Computed values

When LaGa3O3 (space group Pc) is calculated with DFT (r2SCAN), the cell volume V is 989.8 Å³ and the number of atoms in the cell is 70. When Th₂C₂As (space group C2/c) is calculated with DFT (r2SCAN), the cell volume V is 409.4 Å³ and the number of atoms in the cell is 20. When wurtzite LiBr (space group P6₃mc) is calculated with PET-MAD-S 1.6 (machine-learned potential), the cell volume V (Z = 2) is 99.77 Å³. When CrMo₃ZrHf (space group R3m) is calculated with HSEsol+SOC, the cell volume V (hexagonal axes) is 301.3 Å³ and the number of formula units Z is 3. When Zr₅CAs₃ (space group P6₃/mcm) is calculated with DFT (r2SCAN), the cell volume V (Z = 2) is 313.6 Å³ and the volume per atom is 17.42 Å³. We ran r²SCAN+rVV10 on PdNa₂S₂ (space group Cmc2₁) and found that its cell volume V is 391.4 Å³ and its number of formula units Z is 4. We ran DFT-PBE on BiBaSe (space group P4/nmm) and found that its cell volume V is 220.4 Å³, its number of atoms in the cell is 6 and its volume per atom is 36.73 Å³. We ran DFT-PBEsol on Na₃PTe₄ (space group Pmn2₁) and found that its cell volume V is 516.1 Å³ and its number of atoms in the cell is 16. When TiTh₂N₄ (space group Cmce) is calculated with DFT (r2SCAN), the cell volume V is 389.2 Å³, the number of atoms in the cell is 28 and the volume per atom is 13.90 Å³. When NiAl₅ (space group P4/mmm) is calculated with DFT (r2SCAN), the cell volume V (Z = 1) is 86.95 Å³. We ran DFT-PBEsol on L10 AuPd (space group P4/mmm) and found that its cell volume V is 31.54 Å³ and its number of formula units Z is 1. We ran hybrid DFT (HSE06) on Ag₃Ni₂Ti₃ (space group P6̄2m) and found that its cell volume V is 122.2 Å³ and its number of atoms in the cell is 8.